DFT results

Compound; Space group; System; Theory; Remark; Result
La3ZnIn2; P4/mmm; (110) surface, 8.0 Å film; HSE06; doubtful: it includes the strain energy of another functional's geometry; surface energy 0.87 J/m²
Sb3O7F; Cmmm; -; r2SCAN+SOC; -; r2SCAN gap with the coupling 0.09 eV